{"formula": "TlHg3", "sg": "Pm-3m", "xc": "DFT (r2SCAN)", "unit cell volume (Z = 1) [Å³]": 109.2}
{"formula": "NbHf3N4", "sg": "R-3m", "xc": "DFT (r2SCAN)", "unit cell volume (hexagonal axes, Z = 3) [Å³]": 273.3}
{"formula": "Sn2AuCu2Pd", "sg": "I4mm", "xc": "DFT-PBEsol", "volume of the conventional unit cell (12 atoms) [Å³]": 204.5}
{"formula": "BiLiO2", "sg": "P4mm", "xc": "PBE+D3(BJ)", "conventional cell volume [Å³]": 55.39, "number of formula units Z": 1}
{"formula": "Be2AlO2N", "sg": "Cmc21", "xc": "hybrid DFT (HSE06)", "cell volume V (Z = 4) [Å³]": 190.6}
{"formula": "Ti8C2N3", "sg": "C2/m", "xc": "DFT (r2SCAN)", "volume of the conventional unit cell [Å³]": 308.1, "number of formula units Z": 2}
{"formula": "Al3ZrY5Si6", "sg": "Imm2", "xc": "DFT (r2SCAN)", "volume of the unit cell (30 atoms) [Å³]": 593.1}
{"formula": "Al2ScB5N8", "sg": "P3m1", "xc": "rVV10", "cell volume (Z = 1) [Å³]": 178.2}